r²SCAN gives PdLiKCl₆ [No. 149] (under biaxial strain of -2.4% in the (112̄0) plane) a strain normal to the (11-20) plane of 2.308 %.
r²SCAN with HSE06 band edges gives interstitial Sr in Sr2Ge3O8 [C2/m] (remark: further charges may be stable) a unpaired electrons (charge +2) of 0.00 and a unpaired electrons (charge +1) of 1.
r²SCAN+rVV10 predicts that Pm-3m NdZn(100) on P-3m1 Ag2BaS2(0001), fit 2 (remark: this method failed a lab check: work of separation) has a work of separation of 2.10 J/m².
r²SCAN+rVV10 predicts that Na2USe4 [Cmmm] has a hole mass (along c) of 1.1 m_e, a hole mass (along a) of 1.6 m_e and a hole mass (along b) of 3.0 m_e.
r²SCAN+rVV10 shifted to the HSE06 gap predicts that Sc2SnSe4 [C2/m] has a calculated onset above band gap of 0.79 eV, an onset of direct absorption at 10 per μm of 2.25 eV, a direct absorption at 589 nm of 6.6 per μm and an efficiency of an ideal solar cell 0.5 μm thick by direct absorption of 9.7 %.
r²SCAN predicts that Sr6N3Cl2F [P-3m1] has a field gradient Vzz (Cl) of 1.98 ×10²¹ V/m², a field gradient's asymmetry (Cl) of 0.00, a quadrupole coupling size (Cl) of 3.91 MHz, a highest NQR line (Cl) of 1.96 MHz, a field gradient Vzz (F) of -1.23 ×10²¹ V/m² and a field gradient's asymmetry (F) of 0.00.
r²SCAN gives GaNa₃H₆ [No. 36] an energy above hull of 51 meV/atom, a cohesive energy of 2.17 eV/atom and a density of 1.61 g/cm³.
a dielectric-dependent hybrid with spin–orbit coupling predicts that BaTiO3/Sr0.5Pb0.5Sn0.75Ti0.25O3 on Sr0.5Pb0.5Sn0.75Ti0.25O3(001) (remark: this method failed a lab check: barrier for electrons) has an electron barrier from the first layer into the second of 1.200 eV.
r²SCAN predicts that BaIrP [P213] has a states at the Fermi level of 0.28 per eV per atom.
PET-MAD-S 1.6 (machine-learned potential) gives beta-diniobium nitride a volume of 13.5 Å³/atom.
HSE predicts that Mn2SnF8 [C2/m] has an electronic permittivity of 2.33, a refractive index of 1.53, a birefringence of 0.026, a reflectance below the gap of 0.043 and an electronic polarisability of 10.2 Å³ per formula unit.
r²SCAN gives the (010) surface of GaAl2As3 [Cc] (ending in GaAlAs2 over Al2As2) an outer atoms move out from slab middle (As) of 0.22 Å, an outer atoms move out from slab middle (Ga) of -0.47 Å and an outer atoms move out from slab middle (Al) of -0.48 Å.